First-principles data

formula; symmetry; case; method; remark; result
orthorhombic K2SbCl3F2; No. 19; -; r2SCAN meta-GGA; -; calculated least direct gap with spin-orbit coupling 4.48 eV
Nb3InC; Cmcm; -; r2SCAN meta-GGA; -; "elastic constant (C44) 48.0 GPa; elastic constant (C55) 70.3 GPa; elastic constant (C66) 112 GPa"
brannerite-type zinc metavanadate; -; Li on the Zn site (Li_Zn), under the most favorable growth conditions for the defect; r2SCAN with HSE06 band edges; -; formation energy with Fermi level in mid gap 0.65 eV
tetragonal lanthanum silver oxide (LaAg2O4); No. 88; neutral He interstitial (He_i), relative to the pure elements, supercell of 28 atoms; MS0; doubtful: it includes the strain energy of another functional's geometry; defect formation energy 2.07 eV
cubic intermetallic TiCoBi; No. 216; -; r2SCAN meta-GGA; signs depend on the cell's orientation; electrons' part of the Pockels coefficient (r41) 0.16 pm/V
tetragonal intermetallic Ti2RhGa2; No. 127; -; r2SCAN meta-GGA; -; "nearest neighbours (Ga–Ga) 2.46 Å; nearest neighbours (Rh–Ga) 2.50 Å; nearest neighbours (Ti–Ga) 2.58 Å"
tetragonal intermetallic Hf4WZn3; No. 123; -; r2SCAN meta-GGA; -; "plasma frequency 3.33 eV; rms Fermi velocity 4.17 ×10⁵ m/s; resistivity times mean free path 19.5 ×10⁻¹⁶ Ω m²; lowest plasma frequency 1.96 eV; highest plasma frequency 3.83 eV; resistivity times mean free path along best axis 15.0 ×10⁻¹⁶ Ω m²"
RuSnSb6; C2/m; -; r2SCAN+rVV10; -; "mean Bader charge (Ru) -0.46 e; mean Bader charge (Sn) 0.42 e; mean Bader charge (Sb) 0.01 e"